Computed values

karrooite (magnesium dititanate) (Cmcm, orthorhombic); rigid-ion Morse (force field); unit cell volume (32 atoms): 372.7 Å³; volume per atom: 11.65 Å³
NaCl-type hafnium monoboride; WC; unit cell volume (8 atoms): 110.6 Å³